DFT results

HSE06 predicts that AlIn$_{2}$LaS$_{6}$ (C2/c) has a calculated band gap of 3.01 eV. r2SCAN+rVV10+SOC gives the (010) surface of RbInP (C2/m) (8.3 Å film) a calculated band gap of 0.79 eV. HSE06 predicts that Br$_{4}$SrZn (I4$_{1}$/a) has a calculated band gap of 4.63 eV. PBEsol+DMFT predicts that CoGe$_{4}$PdPt$_{2}$ (Pm) has a calculated band gap of 0.00 eV. r2SCAN predicts that the GaIn$_{3}$PSb$_{3}$(11$\bar{2}$0) surface (R3m) (4.4 Å thick film) has a calculated band gap of 1.48 eV. r2SCAN+rVV10 gives Be$_{3}$Te$_{4}$Zn (P$\bar{4}$3m) a calculated band gap of 2.22 eV. HSE06 gives F$_{14}$K$_{5}$Ti$_{3}$ (P4/mnc) a calculated band gap of 3.15 eV. r2SCAN predicts that Au$_{3}$Bi (R$\bar{3}$m) has a calculated band gap of 0.00 eV.